DFT results

Task: estimate the r2SCAN+rVV10 result for Sr<sub>2</sub>ZnAs<sub>2</sub> [Ibam] (T/K = 600).
Answer: median phonon MFP for thermal transport 9.9 nm, median group velocity v<sub>g</sub> of the heat carriers 2.1 km s⁻¹ and thermal-conductivity-weighted median phonon lifetime 4.0 ps

Q: What does r2SCAN give for CaLa<sub>2</sub>B<sub>10</sub>O<sub>19</sub> (lanthanum calcium borate) [C2] (T/K = 300)?
A: The median phonon MFP for thermal transport is 44 nm, the median group velocity v<sub>g</sub> of the heat carriers is 3.5 km s⁻¹ and the thermal-conductivity-weighted median phonon lifetime is 9.8 ps.

Task: estimate the r2SCAN result for KV<sub>5</sub>Se<sub>8</sub> [Cm] (T/K = 600).
Answer: median phonon MFP for thermal transport 12 nm, median group velocity v<sub>g</sub> of the heat carriers 2.2 km s⁻¹ and thermal-conductivity-weighted median phonon lifetime 4.6 ps

Task: estimate the r2SCAN result for EuCuTeO<sub>6</sub> [P-31c] (T/K = 600).
Answer: median phonon MFP for thermal transport 17 nm, median group velocity v<sub>g</sub> of the heat carriers 2.7 km s⁻¹ and thermal-conductivity-weighted median phonon lifetime 6.2 ps

Task: estimate the r2SCAN result for Ag4SnP10 [R3m] (at 600 K).
Answer: median phonon MFP for thermal transport 32 nm, median group velocity v<sub>g</sub> of the heat carriers 2.4 km s⁻¹ and thermal-conductivity-weighted median phonon lifetime 8.7 ps

Q: What does r2SCAN give for high-temperature La<sub>2</sub>WO<sub>6</sub> (T/K = 300)?
A: The median phonon MFP for thermal transport is 23 nm, the median group velocity v<sub>g</sub> of the heat carriers is 2.0 km s⁻¹ and the thermal-conductivity-weighted median phonon lifetime is 10 ps.

Task: estimate the r2SCAN result for M-type terbium tantalate (T/K = 300).
Answer: median phonon MFP for thermal transport 23 nm, median group velocity v<sub>g</sub> of the heat carriers 2.7 km s⁻¹ and thermal-conductivity-weighted median phonon lifetime 7.5 ps

Task: estimate the r2SCAN result for Na2ZnSiO4 [Pc] (at 600 K).
Answer: median phonon MFP for thermal transport 24 nm, median group velocity v<sub>g</sub> of the heat carriers 3.4 km s⁻¹ and thermal-conductivity-weighted median phonon lifetime 5.8 ps